Calculations on Rb2MnU2S6 (rubidium manganese uranium sulfide) [C2/m, #12] with r2SCAN+rVV10 yield an energy of formation of -1.60 eV/atom.
With r²SCAN, we obtain for Cs8Ta6O19 (cesium tantalum oxide) [I4/m, #87] (T = 600 K) a lattice thermal conductivity (a) of 0.39 W/(m K), a lattice thermal conductivity (b) of 0.39 W/(m K) and a lattice thermal conductivity (c) of 0.43 W/(m K).
Calculations on Mg2NbN3 (magnesium niobium nitride) [C2/m, #12] with r²SCAN yield a density of 4.88 g/cm³.
Calculations on C26H34O8 [P1] with r2SCAN+rVV10 shifted to the HSE06 gap yield a refractive index at long wavelengths of 1.62, an electronic permittivity of 2.63, a refractive index at 589 nm of 1.64, a birefringence at long wavelengths of 0.082, a birefringence at 589 nm of 0.087 and a Abbe number of 56.
Calculations on Ga3P2Sb [I-4m2, #119] with GGA-PBEsol yield a lowest optical phonon at the zone centre (negative if imaginary) of 60.51 cm⁻¹, a mean lattice thermal conductivity at 300 K of 22.59 W/(m K), a lattice thermal conductivity across the c axis at 300 K of 25.96 W/(m K) and a mean lattice thermal conductivity at 300 K with a single isotope of each element of 23.43 W/(m K).
Calculations on O on F's site in DyOF [R-3m] (in the growth that favours it most) with r2SCAN with HSE06 band edges yield a formation energy with Fermi level at valence band top (charge -1) of 2.60 eV.
Calculations on mobile electrons in MgHgS2 (magnesium mercury sulfide) [R3m, #160] with r2SCAN with spin–orbit coupling yield a Seebeck coefficient at 300 K (doping 1e+18 per cm³) of -254 μV/K, a Seebeck coefficient at 300 K (doping 1e+19 per cm³) of -95 μV/K and a Seebeck coefficient at 300 K (doping 1e+20 per cm³) of -27 μV/K.
Calculations on a (211) slab of ZrWTc2 intermetallic [Fm-3m, #225] with r²SCAN yield a surface energy of 3.01 J/m2.
With r2SCAN+rVV10, we obtain for Si2O3 [R32] a density of 2.30 g/cm³ and a cohesive energy of 6.24 eV/atom.
With r2SCAN+rVV10, we obtain for MgCdSeS [P3m1] a theoretical band gap of 1.95 eV.
Calculations on LaPd6Au6 intermetallic [Immm, #71] with r²SCAN yield a mean interband ε2 from 800 to 2500 nm of 39.
With r2SCAN+rVV10, we obtain for Sr5Mg2Sb5F [Cmcm, #63] a nearest neighbours (Sr–F) of 2.49 Å, a nearest neighbours (Sb–Sb) of 2.82 Å, a nearest neighbours (Mg–Sb) of 2.83 Å and a nearest neighbours (Sr–Sb) of 3.31 Å.
Calculations on SrCdCl4 (strontium cadmium chloride) [I4_1/a, #88] with HSE06 yield a theoretical least direct gap of 5.43 eV and a theoretical band gap with spin-orbit coupling of 5.41 eV.
Calculations on SrNiBi3 intermetallic [Pmn2_1, #31] with r2SCAN+rVV10 yield a resistivity times mean free path along worst axis of 24.9 ×10⁻¹⁶ Ω m².
Calculations on AlSiCN [P3m1, #156] (-0.8% axial strain in the [11-20] direction) with r²SCAN yield a mean transverse strain of 0.145 %.
With r²SCAN, we obtain for Sc2TiAuN (scandium titanium gold nitride) [P4/mmm, #123] a nearest neighbours (Ti–N) of 2.07 Å, a nearest neighbours (Sc–N) of 2.18 Å and a nearest neighbours (Sc–Au) of 3.01 Å.
Calculations on Zr5Si4 [P41212] with r²SCAN yield an energy of formation of -0.95 eV/atom. Measurements on Zr5Si4 (P41212) find a formation enthalpy of -0.941 eV/atom (298 K).
Calculations on BaCa2Br6 [P-31m] (+2.4% uniaxial strain along [0001]) with HSE06+BSE yield a binding energy of the lowest direct exciton of 0.816 eV, an energy of the lowest bright exciton of 5.139 eV and a refractive index at 589 nm with excitons of 1.909.
Calculations on BaSr2CaS4 [P2/m] with r²SCAN (remark: doubtful) yield a mean electron mass of 0.43 m_e.
With r²SCAN, we obtain for CrCo5Al4 intermetallic [P4/mmm, #123] an electrons per atom (filled shells, Cr 3d) of 5.1, a band centre from the Fermi level (filled shells, Cr 3d) of -2.07 eV, an electrons per atom (filled shells, Co 3d) of 8.0, a band centre from the Fermi level (filled shells, Co 3d) of -2.00 eV, an electrons per atom (filled shells, Al 3p) of 2.4 and a band centre from the Fermi level (filled shells, Al 3p) of -4.29 eV.
With r2SCAN+U, we obtain for the (-111) surface of Ti3O4 [P-1] (on: cation) an adsorption energy of CO on a metal or metalloid ion of -1.13 eV.
Calculations on a Ta(110) (Im-3m)/Sm2O2Se(01-11) (P-3m1) stack with r2SCAN+rVV10 (remark: this method failed a lab check: work of separation) yield a work of separation of 1.73 J/m².
With r2SCAN+rVV10 with HSE06 band edges, we obtain for Cmce Ga(111) on R-3m RbNdS2(10-14) (remark: this method failed a lab check: a barrier's change between two metals on one substrate; 4f levels left out) an electron barrier of 0.61 eV and a hole barrier of 2.46 eV.
Calculations on LaY2Ru2 [P4/mbm] with r²SCAN yield a mean interband ε2 from 800 to 2500 nm of 44.